First-principles data

formula & space group & method & shortest Bi nearest-neighbor distance [Å] \\
\hline
Ag$_{3}$BiSe$_{4}$ & Pc & DFT-r2SCAN & 2.710 \\